lithium indium aluminum sulfide (Li<sub>5</sub>In<sub>2</sub>Al<sub>3</sub>S<sub>10</sub>) (space group C222) was studied in r²SCAN+rVV10, where its magnetic moment equals 0.00 μB per formula unit.
Within HSE, 2H-copper scandium oxide (space group P6<sub>3</sub>/mmc) is found to have a total spin moment per formula unit of 0.00 μB.
calcium platinum silicide (CaPtSi) (space group P2<sub>1</sub>/c) was studied in r²SCAN, where its magnetic moment equals 0.00 μB per formula unit.
tungsten molybdenum sulfide (WMoS<sub>4</sub>) (space group P-6m2) was studied in r²SCAN+D4, where its magnetic moment equals 0.00 μB/formula unit.
Ca2MnN2 (space group C2/m) was studied in r²SCAN, where its net moment per formula unit equals 0.00 μB.
Within r²SCAN+U, calcium nickel tungsten oxide (Ca<sub>2</sub>NiWO<sub>6</sub>) (space group C2/m) is found to have a magnetic moment of 0.00 μB per formula unit.
magnesium ferrite (MgFe<sub>2</sub>O<sub>4</sub>) (space group I4<sub>1</sub>/amd) was studied in GGA-PBEsol, where its net magnetic moment equals 0.00 μB per formula unit.
Within GGA-PBE, intermetallic Ba<sub>2</sub>Bi (space group I4/mmm) is found to have a total magnetization of 0.00 μB per formula unit.
Within GGA-PBEsol, Sc3O4 (space group Cmmm) is found to have a magnetic moment per formula unit of 0.00 μB.
Within GGA-PBE, α-manganese selenide (space group Fm-3m) is found to have a magnetic moment per formula unit of 0.00 μB.
Re<sub>3</sub>TeSe<sub>4</sub> (space group P-1) was studied in r²SCAN+rVV10, where its total magnetic moment equals 0.00 μB/formula unit.
Within r²SCAN+rVV10, intermetallic CaAgZn (space group C2/m) is found to have a magnetic moment of 0.00 μB/formula unit.
Within r²SCAN+U, nickel manganese vanadium oxide (NiMnV<sub>4</sub>O<sub>12</sub>) (space group P-1) (remark: the magnetic order is undecided) is found to have a total magnetization of 0.00 μB per formula unit.
intermetallic KAu<sub>5</sub>Ga<sub>8</sub> (space group P-3m1) was studied in r²SCAN, where its total magnetic moment equals 0.00 μB per formula unit.
Within r²SCAN, CaInAl (space group P63mc) is found to have a magnetic moment of 0.00 μB/formula unit.
Co7Ir (space group P4/mmm) was studied in DFT-LDA (remark: another spin order may be lower), where its magnetic moment per formula unit equals 12.12 μB.
Within B3LYP, cubic barium stannate is found to have a magnetic moment of 0.00 μB/formula unit.
titanium bismuth antimonide (Ti<sub>6</sub>BiSb) (space group Pm-3) was studied in r²SCAN, where its total magnetic moment per formula unit equals 5.19 μB.
Within r²SCAN, Li3Bi (space group P63/mmc) is found to have a magnetic moment of 0.00 μB per formula unit.
Fe3Pd4Si (space group I4/mmm) was studied in HISS (remark: not the ground state), where its total spin moment equals 0.00 μB/formula unit.
D022 TaNi3 (space group I4/mmm) was studied in r²SCAN, where its magnetic moment equals 0.00 μB per formula unit.
intermetallic MnCoPtAl (space group F-43m) was studied in DFT-LDA, where its net magnetic moment per f.u. equals 4.90 μB.
Within r²SCAN+rVV10, sodium indium telluride (NaInTe<sub>2</sub>) (space group Ibam) is found to have a total magnetic moment of 0.00 μB/formula unit.
Within r²SCAN+rVV10, Cs<sub>4</sub>Ru(CN)<sub>6</sub> (space group C2/m) is found to have a magnetic moment of 0.00 μB/formula unit.
intermetallic KMgBi (space group P4/nmm) was studied in HSE, where its total spin moment equals 0.00 μB/formula unit.
radium magnesium molybdenum oxide (Ra<sub>2</sub>MgMoO<sub>6</sub>) (space group Fm-3m) was studied in r²SCAN+rVV10, where its magnetic moment per formula unit equals 0.00 μB.
magnesium zinc fluoride (Mg<sub>3</sub>Zn<sub>7</sub>F<sub>20</sub>) (space group Cmmm) was studied in r²SCAN, where its net magnetic moment equals 0.00 μB/formula unit.
cadmium bromide (CdBr<sub>2</sub>) (space group R-3m) was studied in HSE06+D3, where its total magnetization equals 0.00 μB per formula unit.
barium palladium sulfide (BaPdS) (space group Cmcm) was studied in r²SCAN, where its total magnetization equals 0.00 μB per formula unit.
Within r²SCAN, Ca2GeO4 (space group Pbca) is found to have a net moment per formula unit of 0.00 μB.
magnesium nickel manganese oxide (Mg<sub>3</sub>Ni<sub>3</sub>MnO<sub>8</sub>) (space group R-3m) was studied in r²SCAN+U, where its magnetic moment equals 3.0 μB per formula unit.
Within r²SCAN, rubidium bismuth rhenium oxide (Rb<sub>2</sub>BiReO<sub>6</sub>) (space group R3m) is found to have a net moment per formula unit of 0.00 μB.